DFT results

Task: estimate the r²SCAN result for SnHgS2 (P3m1).
Answer: cell volume 112.3 Å³ and number of formula units Z 1

Q: What does PET-OMat-S (machine-learned potential) give for Cd$_{3}$HgS$_{3}$Se (R3m)?
A: The cell volume (hexagonal axes, 24 atoms) is 654.4 Å³.

Task: estimate the PBEsol result for B$_{3}$CCo$_{8}$ (P422).
Answer: cell volume (12 atoms) 99.74 Å³

Task: estimate the r²SCAN result for GaPRu$_{2}$ (P4/mmm).
Answer: cell volume (Z = 1) 51.52 Å³

Q: What does PBEsol give for O$_{3}$TcTl (Fd$\bar{3}$m)?
A: The cell volume is 1098 Å³ and the number of atoms in the cell is 80.

Q: What does BLYP give for Ir$_{2}$Lu (Fd$\bar{3}$m)?
A: The cell volume is 443.0 Å³ and the number of atoms in the cell is 24.

Q: What does r²SCAN+rVV10 give for CdCsSeTe$_{2}$Tl (Cc)?
A: The cell volume (Z = 16) is 3664 Å³ and the volume per atom is 38.17 Å³.

Task: estimate the r²SCAN+D3(BJ) result for ClOSc (Pmmn).
Answer: cell volume 110.4 Å³, number of formula units Z 2 and volume per atom 18.40 Å³